triclinic C10H12N2O8S2 (space group P-1) / rVV10 / conventional cell volume (34 atoms): 349.7 Å³ / volume per atom: 10.28 Å³
tetragonal Rh4Ni3Ge (space group I4/mmm) / r2SCAN meta-GGA (remark: doubtful) / unit-cell volume (Z = 2): 203.6 Å³
tetragonal La3Sc3Tl2C2 (space group P-4m2) / DFT (PBEsol) / volume of the unit cell (Z = 1): 226.5 Å³
monoclinic InAlSb2 (space group Cm) / DFT (PBE) / cell volume V: 207.9 Å³ / number of formula units Z: 2
ScAgTe2O8 (space group Cmmm) / r2SCAN meta-GGA / unit cell volume (24 atoms): 302.3 Å³
orthorhombic LaAuSi (space group Pmma) / r2SCAN meta-GGA / cell volume (6 atoms): 140.8 Å³ / volume per atom: 23.46 Å³
monoclinic CsH2SbO4 (space group P2_1) / MACE-MPA-0 (machine-learned potential) / unit cell volume (Z = 2): 299.4 Å³ / volume per atom: 18.71 Å³
orthorhombic LiCoF4 (space group Cmmm) / r2SCAN meta-GGA / cell volume V: 125.6 Å³ / number of formula units Z: 2 / volume per atom: 10.47 Å³